{"formula": "Y2Co2In", "sg": "#71", "xc": "PBEsol+DMFT", "electronic specific heat coefficient [mJ/(mol K²)]": 17.260}
{"formula": "alpha-Co", "sg": "#194", "case": "uniaxial strain ∥ [1-100]: -2.4%", "xc": "PBEsol+DMFT", "electronic specific heat coefficient [mJ/(mol K²)]": 12.15, "measured": "unstrained Co (P63/mmc): Sommerfeld coefficient = 4.73 mJ/(mol K²) (low-temperature specific heat)"}
{"formula": "Co2Cu2Ni", "sg": "#2", "case": "P-1-type order, 61% pairs of dissimilar atoms", "xc": "PBEsol+DMFT", "electronic specific heat coefficient [mJ/(mol K²)]": 93.50}
{"formula": "TiZrSnC", "sg": "#186", "xc": "PBEsol+DMFT", "electronic specific heat coefficient [mJ/(mol K²)]": 4.884}
{"formula": "VW2CN2", "sg": "#5", "case": "under 5 GPa pressure", "xc": "PBEsol+DMFT", "electronic specific heat coefficient [mJ/(mol K²)]": 5.916}
{"formula": "Fe3B", "sg": "I-42m", "case": "+3% biaxial strain in the (001) plane, other dimensions held", "xc": "PBEsol+DMFT", "electronic specific heat coefficient [mJ/(mol K²)]": 58.32}
{"formula": "(110)-oriented Nb2MoCo surface", "sg": "#123", "case": "4.5 Å slab", "xc": "PBEsol+DMFT", "electronic specific heat coefficient [mJ/(mol K²)]": 10.740}
{"formula": "Sc2Ru2Al", "sg": "#71", "case": "under biaxial strain of -0.8% in the (001) plane", "xc": "PBEsol+DMFT", "electronic specific heat coefficient [mJ/(mol K²)]": 9.515}
{"formula": "Ti2BiSb3", "sg": "#42", "xc": "PBEsol+DMFT", "electronic specific heat coefficient [mJ/(mol K²)]": 4.560}
{"formula": "Fe2CoGa4", "sg": "#139", "xc": "PBEsol+DMFT", "electronic specific heat coefficient [mJ/(mol K²)]": 8.792}
{"formula": "Pt5Ni4", "sg": "C2/m", "case": "(001) surface, 7.6 Å film", "xc": "PBEsol+DMFT", "electronic specific heat coefficient [mJ/(mol K²)]": 65.259}
{"formula": "(001)-oriented RuPt2 surface", "sg": "#139", "case": "5.8 Å slab", "xc": "PBEsol+DMFT", "electronic specific heat coefficient [mJ/(mol K²)]": 11.025}
{"formula": "(110)-oriented Pt3Ni surface", "sg": "#47", "case": "8.8 Å slab", "xc": "PBEsol+DMFT", "electronic specific heat coefficient [mJ/(mol K²)]": 29.084}
{"formula": "CoP", "sg": "#109", "xc": "PBEsol+DMFT", "electronic specific heat coefficient [mJ/(mol K²)]": 5.178}
{"formula": "TiAl5", "sg": "#167", "xc": "PBEsol+DMFT", "electronic specific heat coefficient [mJ/(mol K²)]": 10.986}
{"formula": "ordered Hf0.5Ti0.5Au", "sg": "#12", "case": "uniaxial strain ∥ [100]: +3.6%", "xc": "PBEsol+DMFT", "electronic specific heat coefficient [mJ/(mol K²)]": 13.128}